Formula	Space group	Method	Average Bader charge of Mn [e]	Average Bader charge of Fe [e]	Average Bader charge of B [e]	Average Bader charge of P [e]
Fe₄MnB₂P	I4/mcm, no. 140	DFT (r2SCAN)	0.64	0.44	-0.70	-1.01